Task: estimate the r2SCAN+rVV10 result for YTl₂Sb₄O₁₂Cl (R-3, no. 148).
Answer: total magnetic moment 0.00 μB per formula unit

Task: estimate the r2SCAN+rVV10 result for AlS (R3m, no. 160).
Answer: total magnetic moment 0.00 μB per formula unit

Task: estimate the r²SCAN result for RbN₂ (Immm, no. 71).
Answer: total magnetic moment 0.00 μB per formula unit

Task: estimate the r2SCAN+rVV10 result for Te₂S₅ (P3₁21, no. 152).
Answer: total magnetic moment 0.00 μB per formula unit

Q: What does r2SCAN+D4 give for Cl₂·H₂O (P2₁, no. 4)?
A: The total magnetic moment is 0.00 μB per formula unit.

Q: What does r2SCAN+U give for Li21Fe4O16 (C2)?
A: The total magnetic moment is 19.00 μB per formula unit.

Q: What does r²SCAN give for Zn₁₅CrGe₁₆P₃₂ (I-4, no. 82) (remark: the magnetic order is undecided)?
A: The total magnetic moment is 4.00 μB per formula unit.

Task: estimate the HLE17 result for CsCoBr3 (Pm-3m) (remark: not the ground state).
Answer: total magnetic moment 2.68 μB per formula unit

Task: estimate the r²SCAN result for Co2NiPd (P4/nmm).
Answer: total magnetic moment 4.82 μB per formula unit

Task: estimate the r2SCAN+rVV10 result for MoPtS3Se (Pm).
Answer: total magnetic moment 0.03 μB per formula unit

Task: estimate the GGA-PBEsol result for NpAl3 (Pm-3m) (remark: not the ground state).
Answer: total magnetic moment 3.89 μB per formula unit

Q: What does r²SCAN give for Mg₃LaN₃ (P6₃/mmc, no. 194)?
A: The total magnetic moment is 0.00 μB per formula unit.

Q: What does HSE give for Zn₄RbP₃ (R-3m, no. 166)?
A: The total magnetic moment is 0.00 μB per formula unit.

Task: estimate the r2SCAN+rVV10 result for ZrAg₄Se₄ (I-42m, no. 121).
Answer: total magnetic moment 0.00 μB per formula unit

Q: What does r²SCAN give for Fe₃Ti₂Sb₂ (R3m, no. 160)?
A: The total magnetic moment is 0.00 μB per formula unit.

Task: estimate the r²SCAN result for Li4Mn3O6 (P1).
Answer: total magnetic moment 0.00 μB per formula unit

Q: What does r²SCAN give for Ir₆Mn₆Tc (Immm, no. 71)?
A: The total magnetic moment is 0.00 μB per formula unit.

Task: estimate the r²SCAN result for ZnPrH (P4/mmm, no. 123) (remark: 4f moments left out).
Answer: total magnetic moment 0.00 μB per formula unit

Task: estimate the r²SCAN result for Cu2ZnO3 (F222).
Answer: total magnetic moment 0.00 μB per formula unit

Q: What does r²SCAN give for Y3AlC (Pm-3m)?
A: The total magnetic moment is 0.00 μB per formula unit.

Q: What does r²SCAN give for PtNi (Cmcm, no. 63)?
A: The total magnetic moment is 1.3 μB per formula unit.

Task: estimate the WC result for NaPbMnH6 (F-43m) (remark: another spin order may be lower).
Answer: total magnetic moment 2.00 μB per formula unit

Q: What does r²SCAN give for MoCrAl3Si (C2)?
A: The total magnetic moment is 0.00 μB per formula unit.

Q: What does LDA give for RhFe₂ (Fd-3m, no. 227) (remark: another spin order may be lower)?
A: The total magnetic moment is 4.03 μB per formula unit.